Crystal, Symmetry, Case, Theory, Remark, Result
tetragonal ordered Cd0.5Hg0.5Te, P-4m2, +2% uniaxial strain along [100], PET-MAD-S 1.6 (machine-learned potential), -, wavenumber of the lowest-lying optical phonon at the Brillouin zone centre (negative if imaginary) 26.44 1/cm
Na2TlIn, F-43m, -, r2SCAN, -, density ρ 5.98 g cm⁻³; energy above the lowest-energy combination of other phases 6 meV/atom; cohesive energy 1.86 eV per atom; DOS at the Fermi level 0.20 per eV per atom
PtS, P42/mmc, at 10 GPa, PET-OMAD-S (machine-learned potential), without LO-TO splitting, highest optical phonon frequency at Γ 505 1/cm
rhombohedral Cl2InNa, R-3m, -, HSE06, -, theoretical bandgap energy 3.10 eV
CoReO4, C2/m, -, r²SCAN+U+rVV10, -, density ρ 8.12 g cm⁻³
triclinic As5CdCuSi3, P1, -, "a calculation of effective masses (r²SCAN on HSE06's structure, without spin-orbit coupling)", -, "mean hole effective mass mh* 0.33 m₀; DOS effective mass of electrons mde 0.37 m₀; electron effective mass in the lightest direction 0.13 m₀; maximum directional electron effective mass 0.68 m₀; energy of the next band above the CBM at the same k-point, relative to the CBM 1.28 eV; hole density-of-states effective mass 0.56 m₀"
tetragonal AuLi3O3, P42/mnm, -, r²SCAN+rVV10, -, bulk modulus K 84 GPa
cubic IrRaSb, P213, -, PBEsol with the coupling to phonons, -, linear specific heat coefficient 2.02 mJ/(mol K²)
cubic Hg2MgSr, Fm-3m, -, PBEsol, -, V/N 25.1 A^3/atom
orthorhombic CaCsO9P3, Pnma, -, r²SCAN+rVV10, -, enthalpy of formation -2.67 eV per atom
monoclinic BiLaO4, C2/c, -, r2SCAN, -, V/N 14.5 A^3/atom
SrBe2N2, I4/mcm, -, PBEsol, -, wavenumber of the lowest-lying optical phonon at the Brillouin zone centre (negative if imaginary) 120.8 1/cm; directionally averaged lattice thermal conductivity κL at 300 K 14.08 W/mK; phonon thermal conductivity perpendicular to the c-axis at 300 K 17.71 W/mK; c-axis lattice thermal conductivity at 300 K 6.818 W/mK; average lattice thermal conductivity of the isotopically pure crystal at 300 K 14.14 W/mK